Q: What does r2SCAN give for NbFe2B4 (space group Immm, orthorhombic)?
A: The PDOS(E_F) of niobium 4d orbitals per eV per atom of Nb is 0.36, the PDOS(E_F) of iron 3d orbitals per eV per atom of Fe is 0.79 and the PDOS(E_F) of boron 2p orbitals per eV per atom of B is 0.060.

Task: estimate the r2SCAN+rVV10 result for Ca2CuZn2Sb3 (space group P6_3/mmc, hexagonal).
Answer: PDOS(E_F) of calcium 3d orbitals per eV per atom of Ca 0.003, PDOS(E_F) of copper 3d orbitals per eV per atom of Cu 0.007, PDOS(E_F) of zinc 3d orbitals per eV per atom of Zn 0.00, PDOS(E_F) of antimony 5s orbitals per eV per atom of Sb 0.001 and PDOS(E_F) of antimony 5p orbitals per eV per atom of Sb 0.013